Simulation summary

[r2SCAN+rVV10] amorphous Se₀.₆₃Ge₀.₃₇ (remark: a learned potential made the glass): vibrational entropy (300 K) = 4.76 k_B per atom, zero-point energy (ZPE) = 28.1 meV atom⁻¹
[r2SCAN+rVV10] amorphous In85Mg15 oxide (remark: a learned potential made the glass): vibrational entropy (300 K) = 2.62 k_B per atom, zero-point energy (ZPE) = 61.1 meV atom⁻¹